Calculated properties

We ran HSE06 hybrid DFT on AlNbO4 (Cmmm) and found that its distance from Nb to its farthest first-shell neighbor is 1.975 Å.